## trigonal Zr3Se2Te4 in P-3m1, No. 164
r2SCAN+D3(BJ) results
volume of the unit cell (9 atoms): 260.7 Å³
volume per atom: 28.97 Å³

## monoclinic LiCa2SiN3 in C2/m, No. 12
HSE06 results
volume of the unit cell (28 atoms): 349.2 Å³

## orthorhombic WRhPt in Pnma, No. 62
r²SCAN results
volume of the unit cell: 176.6 Å³
number of formula units Z: 4

## tetragonal CuGa3P2Te2 in P-4m2, No. 115
r²SCAN results
volume of the unit cell (Z = 1): 188.4 Å³

## tetragonal Ti2CN in P4/mmm, No. 123
r²SCAN results
volume of the unit cell: 39.28 Å³
number of formula units Z: 1

## tetragonal Mo5Cr4 in I4/mmm, No. 139
r²SCAN results
volume of the unit cell: 260.6 Å³
number of atoms in the cell: 18

## InAl3B2As6 in P3m1
N12 results
volume of the unit cell: 240.7 Å³
number of atoms in the cell: 12

## tetragonal YbNi2P2 in I4/mmm, No. 139
PBEsol results
volume of the unit cell: 134.2 Å³
number of formula units Z: 2

## rhombohedral Sc3IrO6 in R-3, No. 148
MACE-MPA-0 (machine-learned potential) results
volume of the unit cell (hexagonal axes, 60 atoms): 714.0 Å³

## monoclinic NbWGaC in Pm, No. 6
PBEsol results
volume of the unit cell (Z = 2): 108.1 Å³

## B1 BaS
r²SCAN results
volume of the unit cell (Z = 4): 268.5 Å³

## orthorhombic YZn4Ge2 in Pbam, No. 55
r²SCAN results
volume of the unit cell: 509.0 Å³
number of atoms in the cell: 28
volume per atom: 18.18 Å³

## Ba3InAs3 in Pnma
r²SCAN results
volume of the unit cell: 952.8 Å³
number of atoms in the cell: 28

## TaV2Se6 in P-31m
r2SCAN+rVV10 results
volume of the unit cell: 194.0 Å³
number of formula units Z: 1

## cubic K2GeH6 in Fm-3m, No. 225
r²SCAN results
volume of the unit cell (36 atoms): 484.6 Å³

## monoclinic MnSc2Se4 in C2/m, No. 12
r²SCAN results
volume of the unit cell (14 atoms): 323.1 Å³

## orthorhombic CaMgZn in Pbcm, No. 57
r²SCAN results
volume of the unit cell: 295.0 Å³
number of formula units Z: 4
volume per atom: 24.58 Å³

## hexagonal TcRu3 in P63/mmc, No. 194
r²SCAN results
volume of the unit cell: 109.1 Å³
number of atoms in the cell: 8

## HfTa3Si2 in Fmm2
r2SCAN+SOC results
volume of the unit cell (24 atoms): 396.2 Å³

## cubic LiPd2P in Fm-3m, No. 225
r²SCAN results
volume of the unit cell: 208.0 Å³
number of atoms in the cell: 16

## monoclinic PbNiCo3O8 in C2/m, No. 12
r2SCAN+U results
volume of the unit cell: 298.0 Å³
number of atoms in the cell: 26

## tetragonal ordered Mg0.5Zn0.5Zr in P4mm, No. 99
MACE-MPA-0 (machine-learned potential) results
volume of the unit cell (4 atoms): 82.41 Å³
volume per atom: 20.60 Å³

## orthorhombic Tb2ReC2 in Pnma, No. 62
r²SCAN results
volume of the unit cell: 334.4 Å³
number of atoms in the cell: 20

## cubic Ba2BiAlO6 in Fm-3m, No. 225
r²SCAN results
volume of the unit cell (40 atoms): 536.8 Å³
volume per atom: 13.42 Å³